Calculated properties

Ca1 Hf1 S3 (R-3, no. 148) by LDA → mh* (harmonic average over directions) 0.577 m0